First-principles data

crystal, symmetry, theory, remark, result
Fe5Co3, "P4/mmm, No. 123", DFT (r2SCAN), -, magnetic moment 19.22 μB/formula unit
Sr2VO3, P-3m1, r²SCAN+U, -, magnetic moment 0.00 μB per formula unit
Li3TbBi2, "P-3m1, No. 164", HSE12, other calculations of this phase find no net moment, net moment per formula unit 6.0 μB
UMoC, "R-3m, No. 166", DFT (r2SCAN), -, magnetic moment 0.00 μB/formula unit